{"formula": "Mo1 Nb1 Ta1 W1", "sg": "P4mm", "case": "(110)-oriented surface, 9.0 Å thick layer", "xc": "r²SCAN+SOC", "density of electronic states g(E) within roughly 0.2 eV on either side of the Fermi level [states/eV per atom]": 0.836}